[phonons at Γ and the response to a field (r2SCAN+U)] cesium copper oxide (CsCuO) (Cmcm), temperature: 900, bands: hse06, carriers: electrons, doping: 19: static permittivity, as AMSET was given it = 8.9, polar phonon's effective energy = 16 meV
[phonons at Γ and the response to a field (r2SCAN)] mercury zinc selenide (HgZnSe2) (Pna21), temperature: 600, bands: hse06, carriers: electrons, doping: 19: static permittivity, as AMSET was given it = 15.1, polar phonon's effective energy = 17 meV
[phonons at Γ and the response to a field (r2SCAN)] NaAg3NiPdO6 (R3c), temperature: 600, bands: hse06, carriers: electrons, doping: 19: static permittivity, as AMSET was given it = 14.4, polar phonon's effective energy = 39 meV
[phonons at Γ and the response to a field (r2SCAN+rVV10)] InSbSe (Pm): static permittivity, as AMSET was given it = 9.8, polar phonon's effective energy = 21 meV